At the HSE06 level, Mg₃MoO₆ (No. 148) shows a calculated lowest direct bandgap of 3.94 eV and a calculated electronic band gap E_g with SOC included of 3.81 eV.
At the PET-OMat-S (machine-learned potential) level, NiCuTe (F-43m) (-2% biaxial strain in the (001) plane) shows a lowest zone-centre optic mode frequency (negative when imaginary) of 110.6 cm^-1.
At the r²SCAN level, UPt₅ (No. 216) shows a 6d-projected electron count per U site in the occupied bands of 2.9, a barycentre of the filled part of the U 6d band referenced to the Fermi energy of -3.36 eV, a 5f-projected electron count per U site in the occupied bands of 2.8, a barycentre of the filled part of the U 5f band referenced to the Fermi energy of -0.94 eV, a 5d-projected electron count per Pt site in the occupied bands of 8.9 and a barycentre of the filled part of the Pt 5d band referenced to the Fermi energy of -3.22 eV.
At the HSE06 level, K₂ScGaBr₆ (No. 148) shows a calculated lowest direct bandgap of 3.40 eV and a calculated electronic band gap E_g with SOC included of 3.39 eV.
According to r2SCAN+rVV10, Na₂CuHgCl₆ (No. 1) has an E_hull of 38 meV atom⁻¹, an E_coh of 2.82 eV atom⁻¹, a volumetric mass density of 3.66 g/cm³ and an E_form (SOC) of -1.313 eV atom⁻¹.
According to r²SCAN, Ba₈Rh₂Ag (No. 12) has a spontaneous magnetization of 0.008 T and a P(E_F) of 7 %.
According to r2SCAN with HSE06 band edges, a sulfur antisite on the cadmium site (SCd) in Cd₄ZnS₅ (No. 160) (at (0, 0, 0.2), Wyckoff 3a) has a number of unpaired electrons in the +2 charge state of 0.00, a number of unpaired electrons in the +1 charge state of 1, a number of unpaired electrons in the 0 charge state of 0.00, a number of unpaired electrons in the -1 charge state of 1 and a number of unpaired electrons in the -2 charge state of 0.00.
According to r2SCAN with HSE06 band edges, germanium on the phosphorus site (GeP) in Cu₂P₇ (No. 12) (8j site at (0.12, 0.34, 0.17)) has an acceptor level (0/−) above E_v of 0.05 eV and an acceptor level (0/−) below E_c of 1.24 eV.
According to r2SCAN+U, RbCe(CO₃)₂ (No. 15) has an E_hull of 0.0 meV atom⁻¹ and a volumetric mass density of 3.88 g/cm³.
According to r²SCAN, Ce₃AgGeS₇ (No. 173) has an atomic volume of 22.8 Å³ per atom.
At the r2SCAN+rVV10 level, Na2MnZr2Te6 (C2/m) shows a calculated E_g of 0.52 eV.
According to r²SCAN, NaMg₂InSe₄ (No. 40) has a ΔE vs. I-42m order of 21.77 meV atom⁻¹.
At the HSE06 + spin-orbit coupling level, holes in Zr₃SiO₈ (No. 121) shows a highest power factor normalised by the relaxation time at 300 K of 26 ×10¹⁰ W/(m K² s), a highest power factor normalised by the relaxation time at 600 K of 44 ×10¹⁰ W/(m K² s) and a highest power factor normalised by the relaxation time at 900 K of 48 ×10¹⁰ W/(m K² s).
According to r2SCAN + spin-orbit coupling, holes in LiBH4 (Pnma) has a Seebeck coefficient (1e+18 cm⁻³ doping, 900 K) of 871 uV/K, a Seebeck coefficient (1e+19 cm⁻³ doping, 900 K) of 673 uV/K, a Seebeck coefficient (1e+20 cm⁻³ doping, 900 K) of 475 uV/K and a Seebeck coefficient (1e+21 cm⁻³ doping, 900 K) of 282 uV/K.
At the r²SCAN level, Y₂Zn₁₆Si (No. 160) shows a 4d-projected electron count per Y site in the occupied bands of 3.0, a barycentre of the filled part of the Y 4d band referenced to the Fermi energy of -2.47 eV, a 3d-projected electron count per Zn site in the occupied bands of 10, a barycentre of the filled part of the Zn 3d band referenced to the Fermi energy of -8.04 eV, a 3p-projected electron count per Si site in the occupied bands of 3.9 and a barycentre of the filled part of the Si 3p band referenced to the Fermi energy of -3.88 eV.
According to r²SCAN, MoMn₂ (No. 227) has an interband part of Im ε(ω) at a photon energy of 0.5 eV of 77, an interband part of Im ε(ω) at a photon energy of 0.75 eV of 51, an interband part of Im ε(ω) at a photon energy of 1 eV of 45, an interband part of Im ε(ω) at a photon energy of 1.25 eV of 44, an interband part of Im ε(ω) at a photon energy of 1.5 eV of 41 and an interband part of Im ε(ω) at a photon energy of 2 eV of 32.
According to r2SCAN + spin-orbit coupling, electrons in Bi₂OS₂ (No. 129) (remark: The undoped crystal's own electrons and holes change the coefficient by 10 μV/K or more up to 10¹⁸ per cm³ at 600 K and up to 10¹⁹ at 900 K, and the second set's often at heavier doping and lower temperature too. Those values hang on the gap, and on giving electrons and holes the same relaxation time. r2SCAN usually makes a gap too narrow. HSE06 gives these bands a gap of 0.64 eV) has a highest power factor normalised by the relaxation time at 300 K of 14 ×10¹⁰ W/(m K² s), a highest power factor normalised by the relaxation time at 600 K of 26 ×10¹⁰ W/(m K² s) and a highest power factor normalised by the relaxation time at 900 K of 39 ×10¹⁰ W/(m K² s).
At the r²SCAN level, SrLaN₄ (No. 5) (remark: metallic, and in good metals electrons carry most of the heat) shows a κ_el at 300 K from the Wiedemann–Franz relation of 33 W/(m·K), a B/G ratio of 2.16, a v_l of 5.16 km s⁻¹, a shear wave velocity of 2.76 km s⁻¹, a mean sound speed of 3.09 km s⁻¹, a Debye temp. of 373 K and a κ_min of 0.98 W/(m·K).
According to G0W0 with spin-orbit coupling, wurtzite MgTe (P63mc) has a calculated E_g of 4.08 eV. When it is measured, the band gap is 3.49 eV (β, wurtzite, direct).
At the GGA-PBEsol level, CaCd₇O₈ (No. 156) shows a lowest zone-centre optic mode frequency (negative when imaginary) of 46.14 cm^-1.
According to r²SCAN, Zr₃NiIr₂Zn₂Al (No. 38) has a D(E_F) with spin-orbit interaction of 0.71 per eV per atom and a cohesive energy with SOC of 5.25 eV atom⁻¹.
At the r2SCAN+rVV10 level, W₄B₄Se₁₁S (No. 164) shows a volumetric mass density of 7.37 g/cm³, an E_compound − E_competing phases of 20 meV atom⁻¹ and an E_coh of 5.05 eV atom⁻¹.
At the r2SCAN with HSE06 band edges level, nitrogen on the sulfur site (NS) in stannite-type copper cadmium tin sulfide shows a number of unpaired electrons in the 0 charge state of 1 and a number of unpaired electrons in the -1 charge state of 0.00.
According to r²SCAN, ZrNi2Zn (P63/mmc) has a shear elastic modulus of 56.7 GPa, an elastic modulus (E) of 152 GPa, a Poisson's ratio of 0.34, a volumetric mass density of 7.98 g/cm³, a bulk modulus under hydrostatic loading of 158 GPa and a universal anisotropy factor A_U of 0.05.